Computed values

Sc2Te3 (P21/m) / HSE06+SOC / S_undoped(300 K) with DOS scattering: 832 μV/K / S_undoped(600 K) with DOS scattering: 447 μV/K / S_undoped(900 K) with DOS scattering: 315 μV/K
tetragonal Ba8Bi4H2O (I4/mmm) / r2SCAN+SOC (remark: The undoped crystal's own electrons and holes change the coefficient by 10 μV/K or more up to 10¹⁸ per cm³ at 600 K and up to 10¹⁹ at 900 K, and the second set's often at heavier doping and lower temperature too. Those values hang on the gap, and on giving electrons and holes the same relaxation time. r2SCAN usually makes a gap too narrow) / S_undoped(600 K) with DOS scattering: 82 μV/K / S_undoped(900 K) with DOS scattering: 110 μV/K